Compound & Symmetry & System & Functional & Mobility of holes at 300 K by AMSET [cm²/(V s)] & Mobility of holes at 300 K by AMSET along the second-best axis [cm²/(V s)] & Share of polar phonons in the pure crystal's scattering of holes at 300 K [%] & Rate at which polar phonons scatter holes in the pure crystal at 300 K [per ps] & Mobility with 10¹⁹ holes per cm³ at 300 K by AMSET [cm²/(V s)] & Conductivity with 10¹⁹ holes per cm³ at 300 K by AMSET [S/cm] \\
\hline
SnGeTeS & R3m & temperature: 300, bands: hse06, carriers: holes, doping: 19 & AMSET without the carriers' screening of phonons (r2SCAN's bands fitted to HSE06's, with spin-orbit coupling) & 198 & 262 & 66 & 25.1 & 170 & 273 \\